Calculated properties

MgIr4Sn6 in I-42m
functional: r²SCAN
L* value: 71
a* coordinate in CIELAB color space: 0.00
CIELAB yellow-blue coordinate b*: -4
metric chroma C*$_{ab}$: 4

As2 Hf2 Pd1 Ru1 in I$\bar{4}$2d, no. 122
functional: r²SCAN
bulk modulus: 156 GPa